Computed values

Compound & Symmetry & Functional & Result \\
\hline
Hg$_{2}$Zn$_{2}$S$_{3}$Te & Cm & r2SCAN meta-GGA & median energy of the optical transitions 4.496 eV \\
Cs$_{2}$U$_{3}$TaO$_{12}$ & C2/m & r2SCAN+U & quadrupole coupling size (Ta) 281 MHz; highest NQR line (Ta) 56.4 MHz \\
Co$_{2}$Ni$_{8}$Zn & C2/m & r2SCAN + SOC & orbital moments (spins along b, Co) 0.071 μB \\
NiCo$_{2}$AsO$_{6}$ & R3 & r2SCAN+U & shear modulus 97.0 GPa; Young's modulus 251 GPa; Poisson ratio 0.30; density 6.07 g/cm³; hydrostatic bulk modulus 203 GPa; universal anisotropy index 0.30 \\
Ba$_{2}$LaPuO$_{6}$ & P2$_{1}$/c & r2SCAN+U & mean Bader basin volume (Ba) 24.4 Å³; mean Bader basin volume (La) 18.2 Å³; mean Bader basin volume (Pu) 14.6 Å³; mean Bader basin volume (O) 15.4 Å³ \\
Hg0.5Cd0.5S0.8125Te0.1875/InAs on InAs(110) & - & HSE06 + SOC & hole barrier from the first layer into the second -0.524 eV; calculated first layer's gap 0.754 eV; calculated second layer's gap 0.300 eV \\
single-layer PdS$_{2}$ on a Pt$_{3}$Sn (111) electrode & - & r2SCAN+rVV10 & unrelaxed work of separation 1.03 J/m²; spacing 2.46 Å; work function of the contact 5.12 eV; change of vacuum level on adding the sheet -0.412 eV \\
Sr3NiInO6 & C2/c & r2SCAN+U & elastic constant (C44) 52.4 GPa; elastic constant (C55) 85.5 GPa; elastic constant (C66) 54.0 GPa; elastic constant (C15) 27.5 GPa; elastic constant (C25) -10.3 GPa; elastic constant (C35) 6.0 GPa \\